First-principles data

## FeNi [#221]
GGA-PBEsol results
net magnetic moment: 3.43 μB per formula unit

## Cu3Au-type MnNi3
GGA-PBE results
net magnetic moment: 4.85 μB per formula unit

## AgCsCu2S2 [#12]
r2SCAN+rVV10 results
net magnetic moment: 0.00 μB per formula unit

## beta-AlCaF5
r²SCAN results
net magnetic moment: 0.00 μB per formula unit

## B4MnZr [#55]
r²SCAN results
net magnetic moment: 0.00 μB per formula unit

## Bi2ZrO4F2 [I4/mmm]
HSE results
net magnetic moment: 0.00 μB per formula unit

## Co3Ni3Ta2 [#47]
r²SCAN results
net magnetic moment: 0.77 μB per formula unit

## BaInPt [#62]
r2SCAN+rVV10 results
net magnetic moment: 0.00 μB per formula unit